[r²SCAN] monoclinic AlAg2Sc8 (C2/m): states at the Fermi level = 1.21 per eV per atom
[r²SCAN] orthorhombic BiIn2Mg4 (Cmcm): states at the Fermi level = 0.37 per eV per atom
[r²SCAN] tetragonal Co2YAs2 (P4/nmm): states at the Fermi level = 0.46 per eV per atom
[r²SCAN] Sc11Ni4Zn9 (Cmmm): states at the Fermi level = 0.60 per eV per atom
[r²SCAN] Cu3Al (I4/mmm): states at the Fermi level = 0.30 per eV per atom
[r²SCAN] tetragonal CuRhCaGe2 (I-4m2): states at the Fermi level = 0.53 per eV per atom
[r²SCAN] CaY2Al (P4/mmm): states at the Fermi level = 0.72 per eV per atom
[r²SCAN] tetragonal Ni5Fe4 (I4/mmm): states at the Fermi level = 0.98 per eV per atom
[r²SCAN] orthorhombic Al2GaRh5 (Pbam): states at the Fermi level = 0.56 per eV per atom
[r²SCAN] WCoPt (Imm2): states at the Fermi level = 0.54 per eV per atom
[r²SCAN] tetragonal RuNbSrAs2 (I-4m2): states at the Fermi level = 0.45 per eV per atom
[r2SCAN+rVV10] tetragonal Bi2PtCa (P4/nmm): states at the Fermi level = 0.41 per eV per atom
[r²SCAN] monoclinic AlGa2Cu (P21/m): states at the Fermi level = 0.27 per eV per atom
[r²SCAN] hexagonal Al3RhZr2 (P63/mmc): states at the Fermi level = 0.60 per eV per atom
[r²SCAN] Sr4SnBi (P4/mmm): states at the Fermi level = 0.42 per eV per atom
[r²SCAN] rhombohedral Ru4Zr3Sc (R-3m): states at the Fermi level = 0.26 per eV per atom
[r²SCAN] orthorhombic Ni5Sc12Sb (Immm): states at the Fermi level = 0.78 per eV per atom
[r²SCAN] monoclinic Ni2Fe (C2/m): states at the Fermi level = 0.77 per eV per atom
[r²SCAN] hexagonal Ga5RhY3 (P-62m): states at the Fermi level = 0.29 per eV per atom
[r²SCAN] La6Ir2PtN (P21/c): states at the Fermi level = 0.80 per eV per atom
[r²SCAN] La4Ag2N (I4/mmm): states at the Fermi level = 0.94 per eV per atom
[r²SCAN] tetragonal ZnPd2Hf (I4/mmm): states at the Fermi level = 0.27 per eV per atom
[r²SCAN] monoclinic Cu2YS3 (C2/m): states at the Fermi level = 0.53 per eV per atom
[r²SCAN] orthorhombic Ga5MnV (Cmmm): states at the Fermi level = 0.25 per eV per atom